monoclinic Y6Bi2SbSe3 [C2/m] by r2SCAN+rVV10 → interband ε2 (3 eV) 10, interband ε2 (5 eV) 9.5
monoclinic SrCuIrO5 [C2/c] by r²SCAN → formation energy -1.38 eV/atom
tetragonal NbSiSb [P4/nmm], (100)-oriented surface, terminated by NbSiSb over NbSiSb by r²SCAN → surface energy 1.67 J/m2
Ag6Mo2O7ClF3 [P3m1] by r2SCAN shifted to the HSE06 gap → refractive index at 589 nm (across c) 2.25, refractive index at 589 nm (along c) 2.18
rhombohedral CdAlSbSe [R3m] by r2SCAN with spin–orbit coupling (remark: The undoped crystal's own electrons and holes change the coefficient by 10 μV/K or more up to 10¹⁸ per cm³ at 900 K, and the second set's often at heavier doping and lower temperature too. Those values hang on the gap, and on giving electrons and holes the same relaxation time. r2SCAN usually makes a gap too narrow. HSE06 gives these bands a gap of 1.06 eV) → undoped conductivity over relaxation time (600 K) 0.0018 ×10¹⁸ per Ω m s, undoped conductivity over relaxation time (900 K) 0.036 ×10¹⁸ per Ω m s
cubic BaCaScTaO6 [F-43m] by LDA → formation energy -3.54 eV/atom
Tl2Ce2MnSe6 [C2/m] by r2SCAN+rVV10 shifted to the HSE06 gap → refractive index at long wavelengths 3.03, electronic permittivity 9.16, refractive index at 589 nm 2.95, birefringence at long wavelengths 0.195, birefringence at 589 nm 0.506, onset of direct absorption at 1 per μm 1.25 eV
rhombohedral Ag2Cd3P10 [R3m], Ge_P, on the 3a site, fractional coordinates 0, 0, 0.53 by r2SCAN with HSE06 band edges → emission width at 300 K (electron capture at charge 0) 0.23 eV
AgInTeSe [P1], P1 order with 58% unlike pairs by r²SCAN → volume 31.0 Å³/atom
Fe3C (010) grown on Fe2O3 (0001) by r2SCAN+rVV10 (remark: this method failed a lab check: work of separation) → work of separation 3.30 J/m²
AgCuIn2Sn2S8 [Imm2], at 300 K by r²SCAN → cubic forces at classical thermal displacements percent of harmonic 19, four phonon percent of heat carrying phonons scattering 13, tunnelling percent of conductivity 17
orthorhombic potassium manganese trichloride [Pnma] by r2SCAN+U → nearest neighbours (Mn–Cl) 2.54 Å, nearest neighbours (K–Cl) 3.14 Å